First-principles data

GW (G0W0@HSE06) gives In2Al3As4Sb (space group Cm) a calculated band gap of 1.75 eV.
DFT-r2SCAN gives a dilute Al solute in Ti3Rh2In3 (space group P-62m) (remark: it replaces In; with a chemical potential of -0.27 eV for the replaced atom) a heat of solution from its element of -0.54 eV.